Computed values

Task: estimate the r2SCAN+U result for KFeBP2O8(OH) (P21/c).
Answer: H–O nearest-neighbor distance 0.96 angstrom, B–O nearest-neighbor distance 1.46 angstrom, P–O nearest-neighbor distance 1.52 angstrom, Fe–O nearest-neighbor distance 1.97 angstrom and K–O nearest-neighbor distance 2.75 angstrom

Q: What does DFT-r2SCAN give for Ni₃ZnB₂ (C2/m, monoclinic)?
A: The shortest B–B bond length is 1.84 angstrom, the Ni–B nearest-neighbor distance is 2.00 angstrom and the Zn–B nearest-neighbor distance is 2.40 angstrom.

Q: What does DFT-r2SCAN give for Ta₂AuC (P6₃/mmc, hexagonal)?
A: The Ta–C nearest-neighbor distance is 2.17 angstrom and the Ta–Au nearest-neighbor distance is 2.89 angstrom.

Q: What does r2SCAN+rVV10 give for Tb2SiCl2 (P-3m1)?
A: The Tb–Cl nearest-neighbor distance is 2.81 angstrom and the Tb–Si nearest-neighbor distance is 2.85 angstrom.

Task: estimate the r2SCAN+U result for CaCe(CO₃)₂F (C2/c, monoclinic).
Answer: C–O nearest-neighbor distance 1.28 angstrom, Ca–O nearest-neighbor distance 2.36 angstrom and Ce–F nearest-neighbor distance 2.39 angstrom

Task: estimate the DFT-r2SCAN result for ScCu₂Zn₉ (I4₁/amd, tetragonal).
Answer: shortest Zn–Zn bond length 2.48 angstrom, Cu–Zn nearest-neighbor distance 2.49 angstrom and Sc–Zn nearest-neighbor distance 3.14 angstrom

Task: estimate the DFT-r2SCAN result for Ca₃Au₂Zn₂As₄ (P-3m1, trigonal).
Answer: Au–As nearest-neighbor distance 2.50 angstrom, Zn–As nearest-neighbor distance 2.56 angstrom and Ca–As nearest-neighbor distance 3.06 angstrom

Task: estimate the r2SCAN+rVV10 result for La₅As₄Br (I4/m, tetragonal).
Answer: La–As nearest-neighbor distance 2.98 angstrom and La–Br nearest-neighbor distance 3.08 angstrom

Q: What does DFT-r2SCAN give for Sr₈Mn₂FeN₈ (C2/m, monoclinic)?
A: The Mn–N nearest-neighbor distance is 1.70 angstrom, the Fe–N nearest-neighbor distance is 1.83 angstrom and the Sr–N nearest-neighbor distance is 2.51 angstrom.

Task: estimate the r2SCAN+rVV10 result for K₂AgZnCl₅ (Cmc2₁, orthorhombic).
Answer: Zn–Cl nearest-neighbor distance 2.25 angstrom, Ag–Cl nearest-neighbor distance 2.57 angstrom and K–Cl nearest-neighbor distance 3.03 angstrom

Task: estimate the r2SCAN+rVV10 result for C₂₂H₄F₁₀N₄O₂ (P-1, triclinic).
Answer: C–H nearest-neighbor distance 1.08 angstrom, C–N nearest-neighbor distance 1.30 angstrom, C–F nearest-neighbor distance 1.32 angstrom, C–O nearest-neighbor distance 1.36 angstrom and shortest C–C bond length 1.38 angstrom

Task: estimate the r2SCAN+rVV10 result for C₁₂H₁₆Br₂O₂ (P-1, triclinic).
Answer: H–O nearest-neighbor distance 0.97 angstrom, C–H nearest-neighbor distance 1.08 angstrom, C–O nearest-neighbor distance 1.35 angstrom, shortest C–C bond length 1.38 angstrom and C–Br nearest-neighbor distance 1.89 angstrom

Task: estimate the r2SCAN+U+rVV10 result for WF₅ (C2/c, monoclinic).
Answer: W–F nearest-neighbor distance 1.86 angstrom

Task: estimate the DFT-r2SCAN result for Li₂RhGe₂ (R-3m, rhombohedral).
Answer: Li–Ge nearest-neighbor distance 2.57 angstrom, shortest Li–Li bond length 2.57 angstrom and Rh–Ge nearest-neighbor distance 2.57 angstrom

Q: What does DFT-r2SCAN give for Cd₂(SO₄)(OH)₂ (C2/c, monoclinic)?
A: The H–O nearest-neighbor distance is 0.97 angstrom, the S–O nearest-neighbor distance is 1.48 angstrom and the Cd–O nearest-neighbor distance is 2.20 angstrom.

Task: estimate the r2SCAN+rVV10 result for Ca₃OTe₂ (C2/c, monoclinic).
Answer: Ca–O nearest-neighbor distance 2.20 angstrom and Ca–Te nearest-neighbor distance 3.15 angstrom

Task: estimate the DFT-r2SCAN result for Mg5In2 (Ibam).
Answer: Mg–In nearest-neighbor distance 2.94 angstrom

Q: What does DFT-r2SCAN give for MgCr2Pt9 (P4/mmm)?
A: The Cr–Pt nearest-neighbor distance is 2.75 angstrom, the shortest Pt–Pt bond length is 2.75 angstrom and the Mg–Pt nearest-neighbor distance is 2.76 angstrom.

Q: What does DFT-r2SCAN give for HfZr₂Ga (P4/mmm, tetragonal)?
A: The Hf–Zr nearest-neighbor distance is 3.06 angstrom and the Zr–Ga nearest-neighbor distance is 3.06 angstrom.

Task: estimate the DFT-r2SCAN result for CeSF (P4/nmm).
Answer: Ce–F nearest-neighbor distance 2.56 angstrom and Ce–S nearest-neighbor distance 2.92 angstrom

Q: What does DFT-r2SCAN give for SrAg₂InGa (Imm2, orthorhombic)?
A: The Ag–Ga nearest-neighbor distance is 2.56 angstrom, the In–Ga nearest-neighbor distance is 2.74 angstrom and the Sr–Ag nearest-neighbor distance is 3.46 angstrom.

Task: estimate the DFT-r2SCAN result for TaMo₆ (C2/m, monoclinic).
Answer: shortest Mo–Mo bond length 2.72 angstrom and Ta–Mo nearest-neighbor distance 2.76 angstrom

Task: estimate the DFT-r2SCAN result for Ga₂AlN₃ (Imm2, orthorhombic).
Answer: Al–N nearest-neighbor distance 1.88 angstrom and Ga–N nearest-neighbor distance 1.95 angstrom

Q: What does DFT-r2SCAN give for Y₂MgC (P6₃/mmc, hexagonal)?
A: The Y–C nearest-neighbor distance is 2.47 angstrom and the shortest Mg–Mg bond length is 3.58 angstrom.